Simulation summary

With r²SCAN+rVV10, we obtain for Tl2TiO3 (Pnma) a magnetic moment of 0.0 μB/atom.